First-principles data

Q: What does EAM (force field) give for intermetallic Fe6CoPd in Amm2?
A: The unit cell volume (Z = 2) is 191.0 Å³ and the volume per atom is 11.94 Å³.

Q: What does DFT (r2SCAN) give for the magnesium technetium nitride Mg3TcN4 in Pmn21?
A: The unit cell volume is 204.2 Å³, the number of atoms in the cell is 16 and the volume per atom is 12.76 Å³.

Task: estimate the MACE-MPA-0 (machine-learned potential) result for intermetallic Zn2Ga3In3 in C2/m.
Answer: unit-cell volume 339.5 Å³ and number of formula units Z 2

Task: estimate the DFT (r2SCAN) result for FeSc2O4(OH) in R3m.
Answer: unit cell volume (hexagonal axes, Z = 3) 294.0 Å³ and volume per atom 10.89 Å³

Q: What does HISS+SOC give for the magnesium zinc selenide Mg3ZnSe4 in R-3m?
A: The cell volume (hexagonal axes) is 478.6 Å³ and the number of formula units Z is 3.

Q: What does DFT (r2SCAN) give for Ta5SiC6 in P31m?
A: The volume of the conventional unit cell is 151.2 Å³ and the number of atoms in the cell is 12.

Q: What does hybrid DFT (HSE06) give for ZnSiAsSb in Cc?
A: The unit cell volume (16 atoms) is 391.5 Å³.

Q: What does hybrid DFT (HSE06) give for Ni5GeGa in P4/mmm?
A: The unit-cell volume (7 atoms) is 84.02 Å³.

Task: estimate the DFT (PBEsol) result for Li5PO in P4/mmm.
Answer: volume of the unit cell (Z = 1) 76.71 Å³

Q: What does DFT (r2SCAN) give for Ga2Al2NP3 in C2?
A: The volume of the conventional unit cell (Z = 2) is 280.3 Å³.

Task: estimate the HISS result for Lu4S4TeSe in C2/m.
Answer: unit cell volume (20 atoms) 544.0 Å³

Task: estimate the DFT (PBEsol) result for intermetallic AuGa in P63/mmc.
Answer: conventional cell volume (Z = 2) 73.52 Å³ and volume per atom 18.38 Å³

Q: What does DFT (PBEsol) give for Pb2Si3Ge5 in Imm2?
A: The unit-cell volume is 495.7 Å³ and the number of atoms in the cell is 20.

Q: What does DFT (r2SCAN) give for the mercury manganese selenide HgMnSe2 in R3m (remark: not the ground state)?
A: The unit cell volume (hexagonal axes, 24 atoms) is 662.2 Å³ and the volume per atom is 27.59 Å³.

Task: estimate the DFT (PBEsol) result for intermetallic Ba2Ag in P-3m1.
Answer: conventional cell volume 146.0 Å³ and number of formula units Z 1

Q: What does DFT (PBEsol) give for In3GaSe4 in I-42m?
A: The conventional cell volume is 415.3 Å³ and the number of atoms in the cell is 16.

Q: What does DFT (r2SCAN) give for TiNb2Si2C5 in P3m1?
A: The unit cell volume (Z = 1) is 124.2 Å³ and the volume per atom is 12.42 Å³.

Q: What does TPSS give for 2H-gallium phosphide?
A: The conventional cell volume is 82.42 Å³, the number of formula units Z is 2 and the volume per atom is 20.60 Å³.

Task: estimate the DFT (PBEsol) result for Zn4S3Te in Cm.
Answer: cell volume 340.4 Å³ and number of atoms in the cell 16

Task: estimate the rVV10 result for intermetallic CaNb2Pt2 in I4/mmm.
Answer: unit cell volume (Z = 2) 213.5 Å³

Q: What does DFT (PBEsol) give for α-sodium iridate?
A: The volume of the unit cell is 270.5 Å³, the number of atoms in the cell is 24 and the volume per atom is 11.27 Å³.

Q: What does DFT (PBEsol) give for ZnAlInS2Te2 in C2?
A: The volume of the unit cell is 375.8 Å³, the number of formula units Z is 2 and the volume per atom is 26.84 Å³.

Task: estimate the AM05 result for NaAlSnTeSe3 in P1.
Answer: volume of the conventional unit cell 222.2 Å³ and number of atoms in the cell 7

Q: What does DFT (r2SCAN) give for the calcium tantalum germanide CaTaGe3 in P63/mmc?
A: The unit cell volume (Z = 2) is 202.6 Å³.